First-principles data

r2SCAN+rVV10 predicts that PS$_{4}$Y [P2$_{1}$/c, No. 14] has a 46 component of the elastic stiffness tensor in Voigt notation of -6.8 GPa.
r2SCAN, with independent particles predicts that intermetallic Hg$_{2}$Tl$_{7}$ [P$\bar{3}$m1, No. 164] has an optical constant k of the film at 193 nm of 1.52, an optical constant n of the film at a wavelength of 193 nm of 0.61 and a thickness needed to block 193 nm light to OD 3 of 77 nm.